WNb in No. 221 by LDA -> volume of the unit cell (2 atoms) 32.40 Å³
Ca₂Pd₄AuGa₃ in No. 115 by r2SCAN -> unit cell volume 189.4 Å³, number of atoms in the cell 10
PtNi₃ in No. 65 by EAM (force field) -> unit cell volume 91.90 Å³, number of formula units Z 2
Cs₂GdScSe₄ in No. 164 by r2SCAN+rVV10 -> cell volume 244.8 Å³, number of atoms in the cell 8
Rb₂SiO₃ in No. 64 by HSE06 -> unit-cell volume 909.6 Å³, number of formula units Z 8
SiGeSb₂Se₆ in No. 146 by HSE06+D3 -> volume of the unit cell (hexagonal axes) 810.7 Å³, number of formula units Z 3
MgB2C2 in Pnnm by MACE-MPA-0 (machine-learned potential) -> volume of the conventional unit cell (10 atoms) 91.35 Å³, volume per atom 9.135 Å³
LaZrCo₂ in No. 123 by HSE06 -> volume of the unit cell 72.51 Å³, number of formula units Z 1
MnMoO4 in I41md by r2SCAN+U -> volume of the unit cell 259.4 Å³, number of formula units Z 4
Y₂O₃ in No. 167 by r2SCAN -> unit cell volume (hexagonal axes) 436.8 Å³, number of formula units Z 6, volume per atom 14.56 Å³
Ti₃CN in No. 160 by PBEsol -> conventional cell volume (hexagonal axes) 169.9 Å³, number of formula units Z 3
In₃Ga₂P₂As₃ in No. 44 by HSE06 -> unit-cell volume 502.3 Å³, number of formula units Z 2, volume per atom 25.12 Å³